DFT results

* YCoSn (space group Pnma, No. 62): r2SCAN bare plasma frequency ωpl 1.49 eV, root mean square (RMS) electron velocity on the Fermi surface 1.86 ×10⁵ m/s, product of electrical resistivity ρ and carrier mean free path λ 45.8 ×10⁻¹⁶ Ω m², lowest plasma frequency ωp 1.32 eV, maximum plasma frequency 1.61 eV, best-axis ρλ 42.2 ×10⁻¹⁶ Ω m²
* Sr2PBr (space group I41/amd, No. 141): PBEsol (remark: doubtful) orientationally averaged electronic relative permittivity εr,∞ 6.300, long-wavelength index of refraction (isotropic average) 2.510
* CsTlFeCrVO5(PO4) (space group C2/m, No. 12): r2SCAN+U magnetic moment 0.00 Bohr magnetons per atom
* La2Au4Ga3Ge (space group P-4m2): r2SCAN bare plasma frequency ωpl 4.66 eV, root mean square (RMS) electron velocity on the Fermi surface 6.19 ×10⁵ m/s, product of electrical resistivity ρ and carrier mean free path λ 14.7 ×10⁻¹⁶ Ω m², lowest plasma frequency ωp 3.44 eV, maximum plasma frequency 5.17 eV, best-axis ρλ 12.3 ×10⁻¹⁶ Ω m²